Computed values

At the rigid-ion Morse (force field) level, Mg4ZnO5 [Immm, #71] (biaxially strained by -2% in the (010) plane) shows a mean atomic volume of 9.2 Å³/atom. According to r²SCAN+U, CaLaFeO4 [Cmc21, #36] has a maximum magnetic moment on an individual atom of 3.87 Bohr magnetons, a magnetisation μ_0M of 0.00 T and an energy by which FM order is favored over the best competing order of -213 meV per magnetic atom. According to r²SCAN with HSE06 band edges, Er on Sm's site in Sm(IO3)3 [P21/c] has a zero-phonon line (ZPL) for hole capture at q = -2 of 3.18 eV, a Franck–Condon relaxation energy on hole trapping by the -2 charge state of 0.95 eV, a ⟨ħω⟩ (h⁺ capture, initial q = -2) of 53 meV, a lower bound to the Huang-Rhys S factor for hole capture at a centre in charge state -2 of 17.8, a classical barrier ΔE_b for non-radiative hole capture in the -2 charge state of 1.32 eV and an emission peak energy for radiative hole capture in charge state -2 of 2.23 eV. According to r2SCAN, κ-Zr9Mo4Co has a reflectance at 450 nm of 57 %, a reflectance at 550 nm of 59 %, a reflectance at 633 nm of 62 % and a reflectance at 650 nm of 62 %. At the r²SCAN+rVV10 level, In2SnSbTe4 [P2/m, #10] (remark: metallic, and in good metals electrons carry most of the heat) shows a B/G of 2.07, a longitudinal wave velocity of 3.36 km s⁻¹, a transverse wave speed c_T of 1.82 km s⁻¹, a mean sound velocity v_m of 2.03 km s⁻¹, a Debye temp. of 193 K and a κ_min of 0.40 W m⁻¹ K⁻¹. At the r²SCAN+rVV10 with HSE06 band edges level, a Sb2Te2Se/CdI2 heterobilayer shows a band offset CBM(top layer) − CBM(bottom layer) of -0.877 eV. According to r2SCAN, Ca2Ag6Sn [C2/m, #12] has a density of states at the Fermi level with spin-orbit coupling of 0.29 per eV per atom. At the r2SCAN level, GdMo2Al4 [I4/mmm, #139] shows a m(Gd) of 7.14 Bohr magnetons and a m(Mo) of -0.16 Bohr magnetons. According to HSE06, C22H16Ag4N14O12 [P-1, #2] has a theoretical bandgap of 3.78 eV. At the r2SCAN level, LaGa(PO4)2 [P-3] shows a G of 58.5 GPa, a Young's modulus of elasticity of 139 GPa, a Poisson's ratio σ of 0.19, a density ρ of 4.67 g/cc, a K of 69.7 GPa and a universal anisotropy index A^U of 0.47. According to r2SCAN, Nd2Rh2Pd4B [P4/mmm] has a density ρ of 10.39 g/cc, an energy above the convex hull of competing phases of -25 meV atom⁻¹ and an electronic density of states at the Fermi level N(E_F) of 0.20 per eV per atom. At the r²SCAN+U level, CaLaBiFeO6 [Pc, #7] shows a Fe-site V_zz of -0.85 ×10²¹ V/m² and an EFG asymmetry parameter η at the Fe site of 0.86. At the r²SCAN+rVV10 level, Cu3TaTe3S [R3m] shows a root-mean-square displacement of Cu along one axis at 298 K of 0.116 Å, a root-mean-square displacement of Ta along one axis at 298 K of 0.082 Å, a root-mean-square displacement of Te along one axis at 298 K of 0.100 Å and a root-mean-square displacement of S along one axis at 298 K of 0.101 Å. At the r2SCAN level, CaAg2SnSe4 [Imma] shows a density of states at the Fermi level with spin-orbit coupling of 0.40 per eV per atom. At the r²SCAN+rVV10 level, FrAuThTe3 [Cmcm, #63] shows a mean Bader charge on francium atoms of 0.78 e, a mean Bader charge on gold atoms of -0.40 e, a mean Bader charge on thorium atoms of 2.05 e and a mean Bader charge on tellurium atoms of -0.81 e. At the r²SCAN with hybrid band edges level, the interface between a-TiO1.71N0.19 and GaN (remark: a learned potential made the glass) shows a band offset VBM(semiconductor) − VBM(insulator) of 0.358 eV. At the r²SCAN+U+rVV10 level, K2TlCuCl5 [P4/mmm, #123] shows a theoretical E_gap with SO coupling of 0.00 eV. At the r2SCAN level, BaAu4Al4 [I4/m, #87] shows an elastic modulus c16 of 6.7 GPa. At the PBEsol level, the (11-20) facet of MgAlB4 [P6/mmm, #191] (6.1 Å thick film) shows a mean density of states in a window of roughly ±0.2 eV centred on E_F of 0.287 states/eV per atom. At the r²SCAN+rVV10 level, C8H14CuN4O6 [P21, #4] shows a per-atom electron population of the occupied Cu(3d) states of 9.3, a centroid of the occupied Cu 3d PDOS (E_VBM = 0) of -2.08 eV, a per-atom electron population of the occupied C(2p) states of 2.2, a centroid of the occupied C 2p PDOS (E_VBM = 0) of -5.94 eV, a per-atom electron population of the occupied O(2p) states of 4.7 and a centroid of the occupied O 2p PDOS (E_VBM = 0) of -3.85 eV. According to r2SCAN, Sr2LaRuO6 [P21/c] has a ΔE_hull of 25 meV atom⁻¹, an E_coh of 5.72 eV per atom and a density ρ of 5.79 g/cc. According to r²SCAN+rVV10, Sb16Se3 [R-3m, #166] has a G of 25.8 GPa, a Young's modulus of elasticity of 63.9 GPa, a Poisson's ratio σ of 0.24, a density ρ of 6.42 g/cc, a K of 36.4 GPa and a universal anisotropy index A^U of 2.6. According to r2SCAN, Ba2NiPt6P [R-3m] has an unsigned on-site spin magnetic moment (Ni, w/ SOC) of 0.76 Bohr magnetons and a total m_s (with SOC) of 0.93 μB per formula unit. At the HSE06 level, In2VF4 [Pbam] shows a theoretical bandgap of 0.27 eV.